Computed values

r2SCAN+rVV10 predicts that In₂(C₂O₄)(SeO₃)₂·4H₂O [P1̄] has a me* of 6.60 m0.
r2SCAN+U gives MnPuF6·3H2O [Cc] a ΔEf of -2.26 eV per atom.
r2SCAN gives Y₃Zn₃Ga [Imm2] a plasma frequency of 3.86 eV, an rms electron group velocity at EF of 4.04 ×10⁵ m/s, a ρ0 × λ of 14.6 ×10⁻¹⁶ Ω m², a minimum plasma energy ħω_p of 2.46 eV, a largest principal value of ωp of 5.02 eV and a figure of merit ρλ along the optimal transport axis of 9.33 ×10⁻¹⁶ Ω m².
PBEsol gives Cu₂MgSiSeSTe₂ [Cm] a me* of 0.16 m0.